Computed values

We ran r2SCAN+U on dolomite-type MnSn(BO3)2 (temp. 300 K) and found that its upper cut-off frequency enclosing 50% of the integrated spectral thermal conductivity κ(ω) for 100 nm grains is 105 cm⁻¹ and its upper cut-off frequency enclosing 90% of the integrated spectral thermal conductivity κ(ω) for 100 nm grains is 237 cm⁻¹. When a neutral Br vacancy in Ag2Cd3Br8 in R-3m is calculated with r2SCAN+rVV10, the ΔM_tot per vacancy is 1 Bohr magnetons. When defect chalcopyrite HgIn2Te4 is calculated with vdW-DF3-opt2, the formation energy is -0.24 eV per atom. We ran r2SCAN+rVV10 on the 99Ru Mössbauer spectrum of Ru2I3Br3 in Pm and found that its isomer shift at Ru nuclei with respect to a metallic Ru absorber is -0.68 mm/s, its nuclear quadrupole coupling constant of ruthenium is 1.13 mm/s, its EFG tensor eigenvalue Vzz for Ru is 14.6 ×10²¹ V/m² and its ruthenium electric field gradient (EFG) asymmetry parameter is 0.29. We ran r2SCAN+rVV10 on C16H28N2O5 in P1 and found that its number of 2p electrons per nitrogen atom in filled states is 3.0 and its centre of gravity of the occupied N 2p states with respect to the top of the valence band is -4.73 eV. When BiNi2InO6 in R3 is calculated with r2SCAN, the net spin moment is 0.00 μB per atom. We ran r2SCAN on Ta2Mo2C3 in C2/m and found that its CIE 1976 lightness is 78, its color coordinate a* is 0.00, its CIE 1976 b* coordinate is 4 and its C* (CIELAB color) is 4. We ran r2SCAN with HSE06 band edges on an O vacancy in lanthanum silver oxysulfide in P4/nmm (in the growth environment that most promotes this defect) (remark: further charges may be stable; The perfect crystal gains by a distortion that a defect or a carrier set off in another calculation, so it is probably unstable at 0 K, and these numbers are for the undistorted form) and found that its defect formation energy ΔHD,q (q = +2, EF = EV) is -0.75 eV and its defect formation energy ΔHD,q (q = +1, EF = EV) is 1.03 eV.